Calculated properties

N12 gives cadmium at the indium position (site 4 of 5) in AlAs3In5Sb3 (Pm, #6) (1 out of 10) a substitutional energy of 0.6 eV.

TM gives Pt substituting for Si (site 3 of 3) in Mg9Si5 (P63/m) (1 in 10) (remark: doubtful: it includes the strain energy of another functional's geometry) a substitutional energy of -0.9 eV.

PBEsol gives B substituting for Al (site 3 of 4) in GaAlP2 (P3m1) (1 in 16) a substitutional energy of 1.7 eV.

r2SCAN+rVV10 gives Fe substituting for W in WMoNi2 (P4/mmm) (1 in 8) a substitutional energy of 0.1 eV.

r2SCAN predicts that Te substituting for Br in Cs2AgBiBr6 (I4/mmm) (1 in 18) has a substitutional energy of 2.5 eV.

r2SCAN gives phosphorus at the oxygen position (5-fold site) in Mg6O8Zr (Fm-3m, #225) (1 out of 32) a substitutional energy of 7.4 eV.

r2SCAN gives magnesium at the titanium position in TiW7 (Im-3m, #229) (1 out of 4) a substitutional energy of 2.8 eV.

HSE06 gives Sn substituting for Al (next to 3 Mg and 6 Y) in MgYAl (P31m) (1 in 9) (remark: doubtful: it includes the strain energy of another functional's geometry) a substitutional energy of -0.9 eV.

AM05 predicts that bismuth at the selenium position in Ag2GeHgS2Se2 (Fmm2, #42) (1 out of 8) (remark: doubtful: it includes the strain energy of another functional's geometry) has a substitutional energy of 1.2 eV.

PBEsol gives iron at the cobalt position (11-fold site) in As4CaCo6 (P-6m2, #187) (1 out of 18) (remark: doubtful: the cells may be in different spin or electronic states, so their differences needn't come from the stated change) a substitutional energy of 0.1 eV.

PBEsol predicts that germanium at the carbon position in B2CLu (Pbam, #55) (1 out of 8) has a substitutional energy of 3.7 eV.

HSE06 gives mercury at the indium position in AlInScY (P4mm, #99) (1 out of 8) a substitutional energy of -0.1 eV.